DFT results

ordered Sn$_{0.5}$Ge$_{0.5}$S$_{2}$ (I$\bar{4}$) by PBE+D3(BJ) (remark: doubtful: it relaxed to a cell whose proportions differ from the given one's by over 8%) → unit-cell volume (12 atoms) 295.5 Å³
ZnSn$_{4}$Se$_{5}$ (I4) by PET-OMAD-S (machine-learned potential) → unit-cell volume (20 atoms) 499.3 Å³
Ag$_{3}$Au (P$\bar{6}$m2) by EAM (force field) → unit-cell volume 68.15 Å³, number of atoms in the cell 4
ordered Sn$_{0.5}$Si$_{0.5}$O$_{2}$ (Cmmm) by MACE-MPA-0 (machine-learned potential) → unit-cell volume 122.6 Å³, number of atoms in the cell 12
CsHS (I4/m) by r²SCAN → unit-cell volume (24 atoms) 630.7 Å³
WYB$_{4}$ (Pbam) by r²SCAN+rVV10 → unit-cell volume (Z = 4) 253.2 Å³
NbCl$_{5}$ (P6$_{3}$/mmc) by MACE-MPA-0+D3(BJ) (machine-learned potential) → unit-cell volume (Z = 2) 388.6 Å³
Rh$_{5}$As$_{2}$ (P6$_{3}$/mmc) by r²SCAN+rVV10 → unit-cell volume (14 atoms) 211.4 Å³
Cu$_{4}$Ni$_{3}$Co (Cmm2) by HISS (remark: doubtful) → unit-cell volume (16 atoms) 194.9 Å³, volume per atom 12.18 Å³
AlIn$_{2}$BN$_{4}$ (Amm2) by PBEsol → unit-cell volume (16 atoms) 182.5 Å³
Al$_{3}$Au$_{2}$NiZr$_{3}$ (P$\bar{6}$2m) by r²SCAN → unit-cell volume (Z = 1) 158.8 Å³
ordered Mg$_{0.5}$Cd$_{0.5}$S$_{0.75}$Se$_{0.25}$ (P3m1) by r²SCAN → unit-cell volume 198.9 Å³, number of atoms in the cell 8
NaCaTmF6 (P3) by r²SCAN → unit-cell volume 105.9 Å³, number of atoms in the cell 9
PbSr$_{4}$O$_{5}$ (I4) by HSE06 → unit-cell volume 345.9 Å³, number of formula units Z 2
tetragonal VLaO$_{4}$ (I4$_{1}$/amd) by r²SCAN → unit-cell volume 364.7 Å³, number of atoms in the cell 24
GaB$_{3}$Sb$_{3}$As (Pmm2) by PBEsol → unit-cell volume 151.7 Å³, number of formula units Z 1
AlNa$_{2}$BO$_{4}$ (I$\bar{4}$) by r²SCAN → unit-cell volume 164.5 Å³, number of atoms in the cell 16
ZnTe (P6422) by Stillinger-Weber (force field) (remark: doubtful: it relaxed to a cell whose proportions differ from the given one's by over 8%) → unit-cell volume 160.8 Å³, number of formula units Z 3
Ga$_{2}$InPAs$_{2}$ (I$\bar{4}$m2) by PBEsol → unit-cell volume (Z = 2) 281.9 Å³
Co$_{2}$SiGe (Cm) by r²SCAN → unit-cell volume 195.3 Å³, number of formula units Z 4
AlAg$_{5}$ (P$\bar{6}$2m) by r²SCAN → unit-cell volume (6 atoms) 101.1 Å³
stumpflite (PtSb) by r²SCAN → unit-cell volume (4 atoms) 83.60 Å³
SrBaSi (F$\bar{4}$3m) by MACE-MPA-0+D3(BJ) (machine-learned potential) → unit-cell volume (Z = 4) 440.2 Å³
wurtzite MgS (P63mc) by LDA → unit-cell volume (4 atoms) 89.34 Å³